Calculated properties

When NaCaIrH6 [F-43m] is calculated with r2SCAN meta-GGA, the calculated minimum direct band gap with spin-orbit coupling is 3.56 eV.
We ran r2SCAN meta-GGA on MgTe3O8 [C2/c] and found that its calculated minimum direct band gap with spin-orbit coupling is 2.87 eV.
We ran r2SCAN meta-GGA on Mg2ZrSnO6 [R3] and found that its calculated minimum direct band gap with spin-orbit coupling is 4.88 eV.
When C24H32Br6N4Pb [P-1] is calculated with r²SCAN+rVV10, the calculated minimum direct band gap with spin-orbit coupling is 2.89 eV.
We ran r²SCAN+rVV10 on Cs2PbZn2Te4 [C2/m] and found that its calculated minimum direct band gap with spin-orbit coupling is 1.05 eV.
We ran r2SCAN meta-GGA on Zn2HfF8 [C2/m] and found that its calculated minimum direct band gap with spin-orbit coupling is 5.77 eV.
We ran r²SCAN+rVV10 on RbIn2PaBr8 [P2/m] and found that its calculated minimum direct band gap with spin-orbit coupling is 0.63 eV.
When NaHg2AlF8 [C2/m] is calculated with r2SCAN meta-GGA, the calculated minimum direct band gap with spin-orbit coupling is 2.84 eV.
We ran r2SCAN meta-GGA on CsLiHfF6 [P-31c] and found that its calculated minimum direct band gap with spin-orbit coupling is 7.89 eV.
We ran r2SCAN meta-GGA on Rb2PbSnO4 [Pmn21] and found that its calculated minimum direct band gap with spin-orbit coupling is 2.84 eV.
We ran r2SCAN meta-GGA on Rb2LiIrH6 [P-3m1] and found that its calculated minimum direct band gap with spin-orbit coupling is 3.59 eV.
When KNaPtH6 [P312] is calculated with r2SCAN meta-GGA, the calculated minimum direct band gap with spin-orbit coupling is 4.63 eV.
When Cs3Pb2I5Cl2 [I4/mmm] is calculated with r²SCAN+rVV10, the calculated minimum direct band gap with spin-orbit coupling is 1.13 eV.
When K2Tl2SnO6 [C2/m] is calculated with r2SCAN meta-GGA, the calculated minimum direct band gap with spin-orbit coupling is 1.63 eV.
We ran r2SCAN meta-GGA on ThFeH6 [R-3m] and found that its calculated minimum direct band gap with spin-orbit coupling is 2.14 eV.
We ran r²SCAN+rVV10 on RbInGeTe3 [Cmcm] and found that its calculated minimum direct band gap with spin-orbit coupling is 1.07 eV.